Calculated properties

Crystal, Symmetry, System, Theory, Remark, Result, experiment
Ag₂CaSnSe₄, "I4̄2m, No. 121", -, HISS, -, volume 29.4 Å³/atom, -
Sc₆Al₄B₉, "P3̄m1, No. 164", -, r²SCAN, -, formation energy -0.70 eV/atom, -
La₂HfIn₉, "P4/mmm, No. 123", -, r²SCAN, -, colour CIELAB (L*) 86; colour CIELAB (a*) -1; colour CIELAB (b*) 3; colour CIELAB (C*) 3, -
LiI, Fm-3m, -, HSE06+D3, -, static dielectric constant 12.5, static permittivity 16.85
Ta3Ge, I-4, at 600 K, r²SCAN, "metallic, and in good metals electrons carry most of the heat; the lattice part leaves out scattering by electrons, so may be too high", lattice thermal conductivity within one 100 nm grain (a) 1.6 W/(m K); lattice thermal conductivity within one 100 nm grain (b) 1.6 W/(m K); lattice thermal conductivity within one 100 nm grain (c) 2.8 W/(m K), -
lithium thioantimonite, "R3̄, No. 148", "(0001) biaxial strain, ε = -1%", PBEsol, -, volume 19.5 Å³/atom, -
Ag₂CdO₄, "I4₁/a, No. 88", n-type conduction, HSE06 with spin–orbit coupling, -, Seebeck coefficient at 900 K (doping 1e+18 per cm³) -709 μV/K; Seebeck coefficient at 900 K (doping 1e+19 per cm³) -511 μV/K; Seebeck coefficient at 900 K (doping 1e+20 per cm³) -314 μV/K; Seebeck coefficient at 900 K (doping 1e+21 per cm³) -135 μV/K, -
RbGaUCl₆, "P3̄1c, No. 163", -, r²SCAN+U shifted to the HSE06 gap, -, onset of direct absorption at 1 per μm 3.08 eV; theoretical onset above band gap 0.06 eV; onset of direct absorption at 10 per μm 4.92 eV; direct absorption at 589 nm 0.00 per μm; efficiency of an ideal solar cell 0.5 μm thick by direct absorption 1.7 %, -
ZrNbP, "Pnma, No. 62", -, r²SCAN, -, quadrupole coupling size (Nb) 33.4 MHz; highest NQR line (Nb) 5.57 MHz; field gradient Vzz (P) 1.91 ×10²¹ V/m²; field gradient's asymmetry (P) 0.17, -
YCoRhSi2, I-4m2, -, r²SCAN, -, "electrons per atom (filled shells, Si 3p) 2.9; band centre from the Fermi level (filled shells, Si 3p) -3.90 eV", -
Si₂(CN₂)N₂, "Aea2, No. 41", "W interstitial defect, in equilibrium with the host's decomposition products", r²SCAN with HSE06 band edges, further charges may be stable, formation energy with Fermi level in mid gap 4.96 eV, -
Ba2SrAs4, Fdd2, "Sr vacancy, in the growth that favours it most", r²SCAN+rVV10 with HSE06 band edges, further charges may be stable, formation energy with Fermi level in mid gap 1.99 eV, -
RbAuI₃, "C2/m, No. 12", -, r²SCAN+rVV10, -, energy above hull 0.0 meV/atom; cohesive energy 2.55 eV/atom; density 5.54 g/cm³; formation energy with spin-orbit coupling -0.737 eV/atom, -
Hf3TaNi12, P4/mmm, -, r²SCAN, -, states at Fermi level with spin-orbit coupling 0.61 per eV per atom; cohesive energy with spin-orbit coupling 5.42 eV/atom, -
Zr3RuO, Cmcm, -, r²SCAN, -, formation energy -1.43 eV/atom, -
C₄N₅Te₃, "P1̄, No. 2", -, rVV10, -, volume 16.4 Å³/atom, -
K2CaMnCl6, R-3, -, r²SCAN+U+rVV10 shifted to the HSE06 gap, -, onset of direct absorption at 1 per μm 5.87 eV; theoretical onset above band gap 0.07 eV; onset of direct absorption at 10 per μm 6.79 eV; direct absorption at 589 nm 0.00 per μm; efficiency of an ideal solar cell 0.5 μm thick by direct absorption 0.0 %, -
Fe₅Pt₄Ni, "P4/mmm, No. 123", -, PBEsol, -, transverse speed of sound in a polycrystal 2.762 km/s; elastic Debye temperature 390.7 K, -
TiRu₂Ge, "Fm3̄m, No. 225", [110]–[001] shear strain: +5.4%, PET-MAD-S 1.6 (machine-learned potential), -, lowest optical phonon at the zone centre (negative if imaginary) 173.9 cm⁻¹, -
Hf4ZrFe5, P4/mmm, -, r²SCAN, "metallic, and in good metals electrons carry most of the heat", bulk over shear modulus 1.89; longitudinal sound speed 4.68 km/s; transverse sound speed 2.61 km/s; mean sound speed 2.90 km/s; Debye temperature 347 K; minimum lattice thermal conductivity 0.89 W/(m K), -
Ga4Al3As3Sb4, R3m, on the lattice of Ga4Al3P3Sb4, r²SCAN, -, lowest optical phonon at the zone centre (negative if imaginary) 30.76 cm⁻¹, -
CsBa₂Mn₂H₁₁, "I4/mmm, No. 139", -, r²SCAN, -, resistivity times mean free path along worst axis 246 ×10⁻¹⁶ Ω m²; spin polarisation of current 100 %, -
Sc5Sn3 on AlGaN2(0001), -, -, r²SCAN, -, interface energy 0.57 J/m², -
Na₂AgNdI₆, "R3, No. 146", -, r²SCAN+rVV10, 4f levels left out, energy above hull 46 meV/atom; density 4.59 g/cm³; formation energy with spin-orbit coupling -1.243 eV/atom, -